{"formula": "Na2CrOCl5", "sg": "Cm", "xc": "PBEsol+SOC", "largest spin moment on one atom [μB]": 1.055, "largest orbital moment on one atom, in size [μB]": 0.014}
{"formula": "Cr–GaN(10-10) interface", "xc": "r2SCAN with HSE06 band edges", "remark": "this method failed its lab check", "electron barrier [eV]": 0.87, "hole barrier [eV]": 2.28, "expt.": "Cr on GaN: Schottky barrier for electrons = 0.27 eV (298 K, recessed anode on AlGaN/GaN diode, metal contacts GaN channel sidewall, I-V)"}
{"formula": "BaPu2F8", "sg": "P-1", "xc": "r²SCAN", "nearest neighbours (Pu–F) [Å]": 2.32, "nearest neighbours (Ba–F) [Å]": 2.69}
{"formula": "ordered Y3PtTe1.5Se0.5", "sg": "C2/m", "xc": "r2SCAN+rVV10", "reflectance (450 nm) [%]": 34, "reflectance (550 nm) [%]": 29, "reflectance (633 nm) [%]": 24, "reflectance (650 nm) [%]": 23}
{"formula": "YRh3Ge2", "sg": "Imma", "xc": "r²SCAN", "elastic constant (C11) [GPa]": 339, "elastic constant (C12) [GPa]": 111, "elastic constant (C13) [GPa]": 122, "elastic constant (C22) [GPa]": 285, "elastic constant (C23) [GPa]": 88.7, "elastic constant (C33) [GPa]": 263}
{"formula": "Ni2P3O10", "sg": "P21/m", "xc": "r2SCAN+U", "elastic constant (C44) [GPa]": 32.8, "elastic constant (C55) [GPa]": 56.0, "elastic constant (C66) [GPa]": 58.7, "elastic constant (C15) [GPa]": 8.6, "elastic constant (C25) [GPa]": 19.7, "elastic constant (C35) [GPa]": -3.2}
{"formula": "BaP3", "sg": "C2/m", "case": "p-type conduction", "xc": "HSE06 + SOC", "highest power factor over relaxation time (300 K) [×10¹⁰ W/(m K² s)]": 17, "highest power factor over relaxation time (600 K) [×10¹⁰ W/(m K² s)]": 37, "highest power factor over relaxation time (900 K) [×10¹⁰ W/(m K² s)]": 46}
{"formula": "YMnC2", "sg": "Cmcm", "xc": "r²SCAN", "magnetisation [T]": 0.45, "spin polarisation at Fermi level [%]": -30}
{"formula": "ZrAuZn", "sg": "P-6m2", "xc": "r²SCAN", "shear modulus [GPa]": 52.9, "Young's modulus [GPa]": 140, "Poisson ratio": 0.32, "density [g/cm³]": 11.1, "hydrostatic bulk modulus [GPa]": 128, "universal anisotropy index": 0.73}
{"formula": "Ag2Cr3TaS8", "sg": "P2/m", "xc": "r²SCAN", "mean Bader charge (Ag) [e]": 0.55, "mean Bader charge (Cr) [e]": 1.39, "mean Bader charge (Ta) [e]": 2.24, "mean Bader charge (S) [e]": -0.94}
{"formula": "LaCoGe3", "sg": "I4mm", "case": "neutral Ge vacancy, site 2a at 0 0 0.57, Ge-rich", "xc": "r²SCAN", "unrelaxed formation energy [eV]": 1.79, "change of net moment [μB]": 0.0}
{"formula": "ordered In0.5Ga0.5Bi", "sg": "P-4m2", "case": "at the lattice parameters of InGaSb2", "xc": "DFT-LDA", "density of states within about 0.2 eV of the Fermi level [states/eV per atom]": 0.064}
{"formula": "LaSnO", "sg": "Cmcm", "xc": "r²SCAN", "volume [Å³ per atom]": 24.1}
{"formula": "Pb4CdS2Se3", "sg": "R3m", "case": "at 4 GPa", "xc": "r²SCAN", "volume [Å³ per atom]": 25.3}
{"formula": "PtO2", "sg": "P63mc", "case": "F on O's site, site 2a at 0 0 0.11", "xc": "r2SCAN+rVV10 with HSE06 band edges", "transition level above valence band (+1/0) [eV]": 1.50, "transition level below conduction band (+1/0) [eV]": 1.55, "transition level above valence band (0/-1) [eV]": 2.56, "transition level below conduction band (0/-1) [eV]": 0.49}
{"formula": "LaGe", "sg": "Pnma", "case": "Ge_i migration, path: the easiest that leads in all three directions", "xc": "r2SCAN on a learned potential's paths", "migration barrier in all three directions [eV]": 1.02}
{"formula": "RhCu", "sg": "Pmmn", "xc": "r²SCAN", "interband ε2 (3 eV)": 14, "interband ε2 (5 eV)": 5.5}
{"formula": "RuPdPt2", "sg": "R-3m", "xc": "r²SCAN", "states at Fermi level with spin-orbit coupling [per eV per atom]": 1.29}
{"formula": "La8RhGe5", "sg": "I-4", "xc": "r²SCAN", "bulk modulus [GPa]": 52}
{"formula": "Y2MgCu2(201) surface", "sg": "P4/mbm", "case": "Cu-terminated, with Y beneath", "xc": "r²SCAN", "outer atoms move out from slab middle (Cu) [Å]": -0.22}
{"formula": "CeRhTe", "sg": "F-43m", "xc": "r²SCAN", "energy above hull [meV/atom]": 49, "cohesive energy [eV/atom]": 5.12, "density [g/cm³]": 8.30, "formation energy with spin-orbit coupling [eV/atom]": -1.215}
{"formula": "ZnZrSn5O13", "sg": "C2/m", "case": "(100) surface", "xc": "r²SCAN", "surface ionization energy [eV]": 7.41}
{"formula": "V4CrW", "sg": "P2/m", "xc": "HSE", "volume [Å³ per atom]": 13.2}
{"formula": "Cs2Tl2NiPdSe4", "sg": "Pmm2", "case": "(1+1) SL", "xc": "r2SCAN-L", "remark": "doubtful: it includes the strain energy of another functional's geometry", "formation energy [eV per atom]": -0.67}
{"formula": "Pt3Zn", "sg": "I4/mmm", "xc": "GGA-PBEsol", "density of states within about 0.2 eV of the Fermi level [states/eV per atom]": 1.135, "mean Fermi velocity [10⁵ m/s]": 2.606, "Drude plasma energy (mean over directions) [eV]": 4.541, "Drude plasma energy (in the basal plane) [eV]": 4.663, "resistivity times mean free path, ρλ (mean over directions) [10⁻¹⁶ Ω m²]": 9.419, "resistivity times mean free path, ρλ (in the basal plane) [10⁻¹⁶ Ω m²]": 8.102}
{"formula": "In2GaB6", "sg": "R-3m", "xc": "DFT-LDA", "remark": "without LO-TO splitting", "highest zone-center phonon frequency [cm⁻¹]": 779}
{"formula": "L12 TiCo3", "sg": "Pm-3m", "case": "-3.6% biaxial strain in the (111) plane, other dimensions held", "xc": "MACE-MPA-0 (machine-learned potential)", "remark": "without LO-TO splitting", "highest zone-center phonon frequency [cm⁻¹]": 326}
{"formula": "Hf2NiAl8", "sg": "P4/mmm", "xc": "r²SCAN", "mean energy of a set of vacancies [eV]": 0.86}
{"formula": "Rb3GaO3", "sg": "C2/m", "xc": "r2SCAN + SOC", "valence spin splitting [meV]": 0.00, "valence spin splitting coefficient α [eV Å]": 0.00, "conduction spin splitting [meV]": 0.00, "conduction spin splitting coefficient α [eV Å]": 0.00}
{"formula": "amorphous Te0.44Se0.28Ge0.22S0.06", "xc": "r²SCAN", "remark": "a learned potential made the glass", "static dielectric constant": 18.3}
{"formula": "Sm3Si2O6Cl5", "sg": "C2/m", "xc": "r²SCAN", "elastic constant (C46) [GPa]": 0.7}
{"formula": "KCr5Se8", "sg": "C2/m", "case": "neutral Va_Se (site 4 of 4), 28-site supercell", "xc": "HSE", "calculated widest gap near the Fermi level [eV]": 0.495, "calculated gap between filled and empty levels [eV]": 0.495, "net spin moment of the cell [μB]": 32, "largest spin moment on one atom [μB]": 3.615}